PtP2SnSe6 (space group C2) by rev-vdW-DF2 → cell volume 523.3 Å³, number of atoms in the cell 20
RbCdYBr5Cl (space group P1) by HSE06 → volume of the unit cell 341.4 Å³, number of atoms in the cell 9
Y5In2Si (space group Pbam) by r2SCAN → unit-cell volume 440.3 Å³, number of atoms in the cell 16
SnGe2SeTe2 (space group Cm) by CHGNet 0.3.0 (machine-learned potential) (remark: doubtful: it relaxed to a cell whose proportions differ from the given one's by over 8%) → volume of the conventional unit cell 341.2 Å³, number of formula units Z 2
ZrTi2Ni9 (space group R-3m) by r2SCAN → unit-cell volume (hexagonal axes) 427.3 Å³, number of formula units Z 3
AuSiAsTe (space group I2_12_12_1) by r²SCAN+rVV10 → unit-cell volume 405.0 Å³, number of atoms in the cell 16, volume per atom 25.31 Å³
Rh2CuNi3 (space group Cmmm) by PET-OMat-S (machine-learned potential) → cell volume V (12 atoms) 145.9 Å³, volume per atom 12.16 Å³
Hf5S6Te4 (space group P3m1) by r²SCAN+D3(BJ) → unit cell volume 381.9 Å³, number of formula units Z 1